GaIn2Na3O6 (C2/m) by DFT-r2SCAN => electrons per atom (filled shells, In 5s) 0.6, band centre from the valence band top (filled shells, In 5s) -4.22 eV, electrons per atom (filled shells, In 5p) 0.7, band centre from the valence band top (filled shells, In 5p) -2.55 eV, electrons per atom (filled shells, Ga 4s) 0.6, band centre from the valence band top (filled shells, Ga 4s) -4.82 eV
KHTeO3 (P-1) by DFT-r2SCAN => electrons per atom (filled shells, Te 5p) 2.0, band centre from the valence band top (filled shells, Te 5p) -3.94 eV, electrons per atom (filled shells, O 2p) 5.1, band centre from the valence band top (filled shells, O 2p) -2.44 eV
Mg2CrV3O11 (P-1) by r2SCAN+U => electrons per atom (filled shells, Cr 3d) 4.0, band centre from the valence band top (filled shells, Cr 3d) -2.10 eV, electrons per atom (filled shells, V 3d) 2.9, band centre from the valence band top (filled shells, V 3d) -3.80 eV, electrons per atom (filled shells, O 2p) 4.9, band centre from the valence band top (filled shells, O 2p) -2.89 eV
C16H9MnO6 (P-1) by r2SCAN+rVV10 => electrons per atom (filled shells, O 2p) 4.5, band centre from the valence band top (filled shells, O 2p) -4.78 eV
CsGeON (Pca2_1) by DFT-r2SCAN => electrons per atom (filled shells, O 2p) 5.2, band centre from the valence band top (filled shells, O 2p) -1.51 eV, electrons per atom (filled shells, N 2p) 4.4, band centre from the valence band top (filled shells, N 2p) -2.85 eV
Dy2(SO3)2(SO4)·2H2O (C2/c) by DFT-r2SCAN => electrons per atom (filled shells, Dy 5d) 1.2, band centre from the valence band top (filled shells, Dy 5d) -4.30 eV, electrons per atom (filled shells, H 1s) 0.4, band centre from the valence band top (filled shells, H 1s) -7.18 eV, electrons per atom (filled shells, S 3p) 1.8, band centre from the valence band top (filled shells, S 3p) -5.35 eV
Sn4Pd3MgLa2 (P-4m2) by DFT-r2SCAN => electrons per atom (filled shells, Sn 5s) 1.4, band centre from the Fermi level (filled shells, Sn 5s) -7.60 eV, electrons per atom (filled shells, Sn 5p) 2.9, band centre from the Fermi level (filled shells, Sn 5p) -2.65 eV
SnGa2CaO6 (R3) by DFT-r2SCAN => electrons per atom (filled shells, Sn 5p) 0.9, band centre from the valence band top (filled shells, Sn 5p) -3.25 eV, electrons per atom (filled shells, O 2p) 5.0, band centre from the valence band top (filled shells, O 2p) -1.88 eV